crystal & symmetry & theory & resistivity–mean free path product along the worst axis [×10⁻¹⁶ Ω m²] \\
\hline
Y2Ni12Si7 & P-6 & r2SCAN & 40.2 \\